Calculated properties

According to DFT-PBE, MgHfCu (space group P4/nmm) has a unit-cell volume of 111.3 Å³, a number of atoms in the cell of 6 and a volume per atom of 18.55 Å³.